Simulation summary

AlAgGeTe₄ [I-4] was studied in HSE, where its formation energy equals -0.32 eV per atom.
Within r2SCAN+rVV10, Na4CeNp3Te8 [R-3m] is found to have a formation energy of -1.39 eV per atom.
MoLu₂O₆ [I4₁/acd] was studied in r²SCAN, where its formation energy equals -3.14 eV per atom.
luzonite-type InGa3P4 [P-43m] was studied in r2SCAN+rVV10, where its formation energy equals -0.45 eV per atom.
Ta₂BS [P6₃/mmc] was studied in r²SCAN, where its formation energy equals -0.95 eV per atom.
Pd₅Fe [P-62m] was studied in DFT-LDA (remark: doubtful: it includes the strain energy of another functional's geometry), where its formation energy equals 0.00 eV per atom.
Within r²SCAN, ordered Hf₀.₂₅Ti₀.₇₅ [P6₃/mmc] is found to have a formation energy of 0.03 eV per atom.
Within r²SCAN, Al₁₀Ir₂La [Cmcm] is found to have a formation energy of -0.62 eV per atom.
Within r2SCAN+U+rVV10, CoRb₃Cl₅ [I4/mcm] is found to have a formation energy of -1.88 eV per atom.
ZnNiHf [P-62m] was studied in r²SCAN, where its formation energy equals -0.44 eV per atom.
Within r²SCAN, Ta₃AlN₆ [Pna2₁] is found to have a formation energy of -1.25 eV per atom.
Within GGA-PBEsol, TaTiO₄ [I-4m2] is found to have a formation energy of -2.90 eV per atom.